DFT results

When La4ON3 [Pm-3m] is calculated with r²SCAN, the number of 2p electrons per nitrogen atom in filled states is 4.0 and the band center ε_2p − EF of occupied N states is -2.48 eV.
We ran r²SCAN on HfZrIr [Pnma] and found that its number of 5d electrons per hafnium atom in filled states is 3.0, its band center ε_5d − EF of occupied Hf states is -2.53 eV, its number of 4d electrons per zirconium atom in filled states is 3.0, its band center ε_4d − EF of occupied Zr states is -2.29 eV, its number of 5d electrons per iridium atom in filled states is 7.9 and its band center ε_5d − EF of occupied Ir states is -3.42 eV.